{"compound": "rhombohedral KPdF6", "space_group": "R-3m", "method": "r2SCAN", "fractional change in magnetic moment per fractional change in volume": -0.01, "bulk modulus B [GPa]": 24.7}
{"compound": "monoclinic Ce2C2Cl", "space_group": "C2/c", "method": "r2SCAN", "fractional change in magnetic moment per fractional change in volume": 0.90, "bulk modulus B [GPa]": 54.8}
{"compound": "NbFeIrPt", "space_group": "I-4m2", "method": "r2SCAN", "fractional change in magnetic moment per fractional change in volume": 0.78, "bulk modulus B [GPa]": 251}
{"compound": "FeSi2", "space_group": "C2/m", "lab value": "FeSi2 (Cmce): bulk modulus = 243.5 GPa", "method": "r2SCAN", "fractional change in magnetic moment per fractional change in volume": 13.4, "bulk modulus B [GPa]": 175}
{"compound": "cubic VMoZn4", "space_group": "F-43m", "method": "r2SCAN", "fractional change in magnetic moment per fractional change in volume": 2.97, "bulk modulus B [GPa]": 128}
{"compound": "Ru2FeGa", "space_group": "Fm-3m", "method": "r2SCAN", "fractional change in magnetic moment per fractional change in volume": 0.78, "bulk modulus B [GPa]": 235}
{"compound": "orthorhombic K3CrS4", "space_group": "Fmm2", "method": "r²SCAN+rVV10", "fractional change in magnetic moment per fractional change in volume": 0.18, "bulk modulus B [GPa]": 22.6}
{"compound": "monoclinic CuMg2IrO6", "space_group": "P21/c", "method": "r2SCAN", "fractional change in magnetic moment per fractional change in volume": 1.32, "bulk modulus B [GPa]": 121}
{"compound": "ScZr5Zn4", "space_group": "P4/mmm", "method": "r2SCAN", "fractional change in magnetic moment per fractional change in volume": 1.20, "bulk modulus B [GPa]": 101}
{"compound": "tetragonal Co3Rh2", "space_group": "I4/mmm", "method": "r2SCAN", "fractional change in magnetic moment per fractional change in volume": 0.54, "bulk modulus B [GPa]": 221}
{"compound": "Fe8Al3", "space_group": "R-3m", "method": "r2SCAN", "fractional change in magnetic moment per fractional change in volume": 0.91, "bulk modulus B [GPa]": 140}
{"compound": "monoclinic CaNbWO6", "space_group": "Pc", "method": "r²SCAN+U", "fractional change in magnetic moment per fractional change in volume": 0.48, "bulk modulus B [GPa]": 159}